Calculated properties

Q: What does rev-vdW-DF2 give for Sn2SeS (space group Pmc21)?
A: The volume of the unit cell is 208.8 Å³, the number of atoms in the cell is 8 and the volume per atom is 26.10 Å³.